First-principles data

Li₃BaMg in Cmcm
functional: r²SCAN+rVV10
magnetic moment: 0.00 μB/formula unit